Calculations on ordered CdSn$_{0.5}$Si$_{0.5}$P$_2$ (I$\bar{4}$) with r2SCAN with spin–orbit coupling yield a 900 K intrinsic carrier concentration of 4e+15 per cm³.
Calculations on TiP$_2$ (Pnma) with r2SCAN with spin–orbit coupling (remark: The undoped crystal's own electrons and holes change the coefficient by 10 μV/K or more up to 10²¹ per cm³ at 300 K, up to 10²¹ at 600 K and up to 10²¹ at 900 K, and the second set's often at heavier doping and lower temperature too. Those values, of which some even have their sign reversed, hang on the overlap, and on giving electrons and holes the same relaxation time. r2SCAN can close a real gap) yield a 300 K intrinsic carrier concentration of 9.1e+20 per cm³, a 600 K intrinsic carrier concentration of 1e+21 per cm³ and a 900 K intrinsic carrier concentration of 1.2e+21 per cm³.
Calculations on AuGe2S2 (C2/m) with HSE06 with spin–orbit coupling yield a 300 K intrinsic carrier concentration of 1.1e+21 per cm³, a 600 K intrinsic carrier concentration of 1.1e+21 per cm³ and a 900 K intrinsic carrier concentration of 1.1e+21 per cm³.
With r2SCAN with spin–orbit coupling, we obtain for rhombohedral Al$_4$C$_3$ (R$\bar{3}$m) a 900 K intrinsic carrier concentration of 6.6e+15 per cm³.
Calculations on ZnSiP (C2/m) with r2SCAN with spin–orbit coupling (remark: The undoped crystal's own electrons and holes change the coefficient by 10 μV/K or more up to 10¹⁹ per cm³ at 300 K, up to 10²⁰ at 600 K and up to 10²⁰ at 900 K, and the second set's often at heavier doping and lower temperature too. Those values, of which some even have their sign reversed, hang on the overlap, and on giving electrons and holes the same relaxation time. r2SCAN can close a real gap. HSE06 gives these bands a gap of 0.37 eV) yield a 300 K intrinsic carrier concentration of 7.1e+18 per cm³, a 600 K intrinsic carrier concentration of 1.9e+19 per cm³ and a 900 K intrinsic carrier concentration of 3.8e+19 per cm³.
Calculations on Cu4SiP8 (I41/a) with HSE06 with spin–orbit coupling yield a 900 K intrinsic carrier concentration of 1.7e+15 per cm³.
Calculations on YbMg2Sb2 (P-3m1) with HSE06 with spin–orbit coupling yield a 600 K intrinsic carrier concentration of 5.5e+16 per cm³ and a 900 K intrinsic carrier concentration of 1.5e+18 per cm³.
With r2SCAN with spin–orbit coupling, we obtain for Hg$_4$BeSe$_5$ (I$\bar{4}$) (remark: The undoped crystal's own electrons and holes change the coefficient by 10 μV/K or more up to 10¹⁹ per cm³ at 300 K, up to 10¹⁹ at 600 K and up to 10²⁰ at 900 K, and the second set's often at heavier doping and lower temperature too. Those values, of which some even have their sign reversed, hang on the gap, and on giving electrons and holes the same relaxation time. r2SCAN usually makes a gap too narrow. HSE06 gives these bands a gap of 0.50 eV) a 300 K intrinsic carrier concentration of 2.4e+17 per cm³, a 600 K intrinsic carrier concentration of 1.8e+18 per cm³ and a 900 K intrinsic carrier concentration of 5.6e+18 per cm³.
With HSE06 with spin–orbit coupling, we obtain for orthorhombic SiP$_2$ (Pbam) a 900 K intrinsic carrier concentration of 1.7e+15 per cm³.
With r2SCAN with spin–orbit coupling, we obtain for antiperovskite Ni$_3$InN (remark: The undoped crystal's own electrons and holes change the coefficient by 10 μV/K or more up to 10²¹ per cm³ at 300 K, up to 10²¹ at 600 K and up to 10²¹ at 900 K, and the second set's often at heavier doping and lower temperature too. Those values hang on the overlap, and on giving electrons and holes the same relaxation time. r2SCAN can close a real gap. HSE06 gives these bands no gap) a 300 K intrinsic carrier concentration of 2e+21 per cm³, a 600 K intrinsic carrier concentration of 2.1e+21 per cm³ and a 900 K intrinsic carrier concentration of 2.4e+21 per cm³.
With HSE06 with spin–orbit coupling, we obtain for As$_2$Se$_3$ (P$\bar{1}$) a 900 K intrinsic carrier concentration of 1.2e+15 per cm³.